Computed values

Crystal, Symmetry, Method, Result
F1 Nb3 O7, "Cmmm, no. 65", r²SCAN + spin-orbit coupling, spin-splitting energy ΔE (VB) 0.00 meV; linear-in-k valence-band spin-splitting parameter 0.00 eV Å; conduction band spin-splitting energy 0.00 meV; spin-splitting coefficient α for conduction electrons 0.00 eV Å
C24H34O14, "P-1, no. 2", r²SCAN + spin-orbit coupling, spin-splitting energy ΔE (VB) 0.00 meV; linear-in-k valence-band spin-splitting parameter 0.00 eV Å; conduction band spin-splitting energy 0.00 meV; spin-splitting coefficient α for conduction electrons 0.00 eV Å
F3 In1 Tl1, "I4/mmm, no. 139", r²SCAN + spin-orbit coupling, spin-splitting energy ΔE (VB) 0.00 meV; linear-in-k valence-band spin-splitting parameter 0.00 eV Å; conduction band spin-splitting energy 0.00 meV; spin-splitting coefficient α for conduction electrons 0.00 eV Å
CuAu-ordered InAlAs2, P-4m2, r²SCAN + spin-orbit coupling, spin-splitting energy ΔE (VB) 0.00 meV; conduction band spin-splitting energy 0.00 meV
C18H12N2O2, P-1, r²SCAN + spin-orbit coupling, spin-splitting energy ΔE (VB) 0.00 meV; linear-in-k valence-band spin-splitting parameter 0.00 eV Å; conduction band spin-splitting energy 0.00 meV; spin-splitting coefficient α for conduction electrons 0.00 eV Å
Ag1 Ba1 Sb1 Sr1, "F-43m, no. 216", r²SCAN + spin-orbit coupling, spin-splitting energy ΔE (VB) 4 meV; conduction band spin-splitting energy 0.00 meV
Cs2S2O3·H2O, "C2/m, no. 12", r²SCAN + spin-orbit coupling, spin-splitting energy ΔE (VB) 0.00 meV; linear-in-k valence-band spin-splitting parameter 0.00 eV Å; conduction band spin-splitting energy 0.00 meV; spin-splitting coefficient α for conduction electrons 0.00 eV Å
Ba1 Ca1 O7 Pa2, "I-4m2, no. 119", r²SCAN + spin-orbit coupling, spin-splitting energy ΔE (VB) 57 meV; linear-in-k valence-band spin-splitting parameter 0.33 eV Å; conduction band spin-splitting energy 110 meV
C10H11F3O2S, "P2_1, no. 4", r²SCAN + spin-orbit coupling, spin-splitting energy ΔE (VB) 0.00 meV; conduction band spin-splitting energy 0.00 meV
KTlI2, R-3m, r²SCAN + spin-orbit coupling, spin-splitting energy ΔE (VB) 0.00 meV; linear-in-k valence-band spin-splitting parameter 0.00 eV Å; conduction band spin-splitting energy 0.00 meV; spin-splitting coefficient α for conduction electrons 0.00 eV Å
Ga2 I6 Sn1, "R3, no. 146", r²SCAN + spin-orbit coupling, spin-splitting energy ΔE (VB) 0.00 meV; conduction band spin-splitting energy 150 meV
Co1 In1 La2 O6, "P2_1/c, no. 14", r²SCAN + spin-orbit coupling, spin-splitting energy ΔE (VB) 0.00 meV; linear-in-k valence-band spin-splitting parameter 0.00 eV Å; conduction band spin-splitting energy 0.00 meV; spin-splitting coefficient α for conduction electrons 0.00 eV Å
Bi7O5F11, C2, r²SCAN + spin-orbit coupling, spin-splitting energy ΔE (VB) 20 meV; conduction band spin-splitting energy 44 meV; spin-splitting coefficient α for conduction electrons 0.28 eV Å
potassium methanoate, "Cmcm, no. 63", r²SCAN + spin-orbit coupling, spin-splitting energy ΔE (VB) 0.00 meV; linear-in-k valence-band spin-splitting parameter 0.00 eV Å; conduction band spin-splitting energy 0.00 meV; spin-splitting coefficient α for conduction electrons 0.00 eV Å
O4 Sb1 Sc1, "P2_1/c, no. 14", r²SCAN + spin-orbit coupling, spin-splitting energy ΔE (VB) 0.00 meV; linear-in-k valence-band spin-splitting parameter 0.00 eV Å; conduction band spin-splitting energy 0.00 meV; spin-splitting coefficient α for conduction electrons 0.00 eV Å
Br6 Cs2 In1 Tl1, "Fm-3m, no. 225", r²SCAN + spin-orbit coupling, spin-splitting energy ΔE (VB) 0.00 meV; linear-in-k valence-band spin-splitting parameter 0.00 eV Å; conduction band spin-splitting energy 0.00 meV; spin-splitting coefficient α for conduction electrons 0.00 eV Å
Au1 Bi1 Cl6 Na2, "P1, no. 1", r²SCAN + spin-orbit coupling, spin-splitting energy ΔE (VB) 33 meV; conduction band spin-splitting energy 62 meV
C11H14N2O2, "C2/c, no. 15", r²SCAN + spin-orbit coupling, spin-splitting energy ΔE (VB) 0.00 meV; linear-in-k valence-band spin-splitting parameter 0.00 eV Å; conduction band spin-splitting energy 0.00 meV; spin-splitting coefficient α for conduction electrons 0.00 eV Å
Ca1 Mg2 O7 Ti2, "Imm2, no. 44", r²SCAN + spin-orbit coupling, spin-splitting energy ΔE (VB) 0.00 meV; conduction band spin-splitting energy 0.00 meV
Ag1 Fr1 O1, "I4/mmm, no. 139", r²SCAN + spin-orbit coupling, spin-splitting energy ΔE (VB) 0.00 meV; linear-in-k valence-band spin-splitting parameter 0.00 eV Å; conduction band spin-splitting energy 0.00 meV; spin-splitting coefficient α for conduction electrons 0.00 eV Å
Ac2 H1 N1 Te1, "I-4m2, no. 119", r²SCAN + spin-orbit coupling, spin-splitting energy ΔE (VB) 69 meV; conduction band spin-splitting energy 0.00 meV
trisilver arsenate, "C2/c, no. 15", r²SCAN + spin-orbit coupling, spin-splitting energy ΔE (VB) 0.00 meV; linear-in-k valence-band spin-splitting parameter 0.00 eV Å; conduction band spin-splitting energy 0.00 meV; spin-splitting coefficient α for conduction electrons 0.00 eV Å
Ca2Bi2O7, Imma, r²SCAN + spin-orbit coupling, spin-splitting energy ΔE (VB) 0.00 meV; linear-in-k valence-band spin-splitting parameter 0.00 eV Å; conduction band spin-splitting energy 0.00 meV; spin-splitting coefficient α for conduction electrons 0.00 eV Å
N4 Pa1 Sr2 Y1, "P2/m, no. 10", r²SCAN + spin-orbit coupling, spin-splitting energy ΔE (VB) 0.00 meV; linear-in-k valence-band spin-splitting parameter 0.00 eV Å; conduction band spin-splitting energy 0.00 meV; spin-splitting coefficient α for conduction electrons 0.00 eV Å